Zn on Mg's site in MgCN2 (P63/mmc) (in the growth that favours it most) was studied in r2SCAN with HSE06 band edges, where its formation energy with Fermi level at valence band top (charge 0) equals 1.75 eV, its formation energy with Fermi level at valence band top (charge -1) equals 6.42 eV and its formation energy with Fermi level at valence band top (charge -2) equals 11.39 eV.
A vacant indium site in epsilon-InSe (2h position, fractional coordinates 1/3, 2/3, 0.42, in the growth environment where the defect forms most easily) was studied in r2SCAN+rVV10 with HSE06 band edges (remark: further charges may be stable), where its formation energy with Fermi level at valence band top (charge +1) equals 2.84 eV, its formation energy with Fermi level at valence band top (charge 0) equals 2.25 eV, its formation energy with Fermi level at valence band top (charge -1) equals 2.29 eV and its formation energy with Fermi level at valence band top (charge -2) equals 4.03 eV.
Within r2SCAN with HSE06 band edges, substitutional cobalt on the titanium site in SrTiO3 (R-3c, #167) (under the most favorable growth conditions for the defect) (remark: further charges may be stable; By its imaginary polar vibration the perfect crystal would distort at 0 K, and these numbers are for the undistorted form) is found to have a formation energy with Fermi level at valence band top (charge -3) of 7.50 eV.
Within r2SCAN+rVV10 with HSE06 band edges, a vacant terbium site in Rb2TbScTe4 (P2/m, #10) (under the most favorable growth conditions for the defect) (remark: further charges may be stable) is found to have a formation energy with Fermi level at valence band top (charge +1) of 1.62 eV, a formation energy with Fermi level at valence band top (charge -1) of 3.04 eV, a formation energy with Fermi level at valence band top (charge -2) of 3.53 eV and a formation energy with Fermi level at valence band top (charge -3) of 4.53 eV.
Within r2SCAN+rVV10 with HSE06 band edges, Te vacancy in SbSiTe3 (R-3) (in the growth that favours it most) is found to have a formation energy with Fermi level at valence band top (charge -4) of 2.94 eV.
Within r2SCAN+rVV10 with HSE06 band edges, a vacant hafnium site in KAgHfTe2Se (P2_1/m, #11) (under the most favorable growth conditions for the defect) (remark: further charges may be stable) is found to have a formation energy with Fermi level at valence band top (charge 0) of 1.75 eV, a formation energy with Fermi level at valence band top (charge -2) of 2.26 eV, a formation energy with Fermi level at valence band top (charge -3) of 2.48 eV and a formation energy with Fermi level at valence band top (charge -4) of 3.19 eV.
Substitutional silicon on the boron site in CuHg2BS4 (I-4, #82) (under the most favorable growth conditions for the defect) was studied in r2SCAN with HSE06 band edges (remark: further charges may be stable), where its formation energy with Fermi level at valence band top (charge +1) equals -0.57 eV and its formation energy with Fermi level at valence band top (charge 0) equals 0.68 eV.
Al vacancy in ZnAl10O16 (R3m) (site 3a at 0 0 0.62, in the growth that favours it most) was studied in r2SCAN with HSE06 band edges, where its formation energy with Fermi level at valence band top (charge -2) equals 8.20 eV and its formation energy with Fermi level at valence band top (charge -3) equals 10.79 eV.
Within r2SCAN with HSE06 band edges, hydrogen at an interstitial site in MgSe2O5 (Pbcn, #60) (under the most favorable growth conditions for the defect) is found to have a formation energy with Fermi level at valence band top (charge +1) of -0.89 eV, a formation energy with Fermi level at valence band top (charge 0) of 1.40 eV and a formation energy with Fermi level at valence band top (charge -1) of 4.53 eV.
The strontium self-interstitial in SrNb2O6 (P2_1/c, #14) (under the most favorable growth conditions for the defect) was studied in r2SCAN with HSE06 band edges (remark: further charges may be stable), where its formation energy with Fermi level at valence band top (charge +2) equals -5.91 eV and its formation energy with Fermi level at valence band top (charge +1) equals -1.86 eV.
Substitutional oxygen on the tellurium site in GeNb2Te4 (P2_1/c, #14) (at (0.37, 0.74, 0.12), Wyckoff 4e, for the growth condition that minimizes the defect's E_f) was studied in r2SCAN+rVV10 with HSE06 band edges, where its formation energy with Fermi level at valence band top (charge +1) equals 2.46 eV and its formation energy with Fermi level at valence band top (charge 0) equals 2.20 eV.
Within r2SCAN with HSE06 band edges, the silicon self-interstitial in Na2BeSiO4 (P2_1/c, #14) (under the most favorable growth conditions for the defect) is found to have a formation energy with Fermi level at valence band top (charge -2) of 17.68 eV.